Compound  Symmetry  Functional  Remark  Result
β-MnS  F-43m, #216  DFT-HSE06  in its own antiferromagnetic order  net magnetic moment per f.u. 0.00 μ_B
PdAu6Cd  I4/mmm, #139  DFT-r2SCAN  -  magnetic moment 0.00 μB/formula unit
Ca3Au4In7  C2/m, #12  DFT-r2SCAN  -  magnetic moment 0.00 μB per formula unit
Y3NiZn3Ge2  P-62m, #189  DFT-r2SCAN  -  total magnetic moment per formula unit 0.00 μB